K2CuCl5 in I4mm, No. 107 / BSE on r2SCAN / Cl K-edge linear dichroism: 0.19 Mb / BSE depth of the lowest-energy Cl K-edge XAS peak below the CBM: 1.1 eV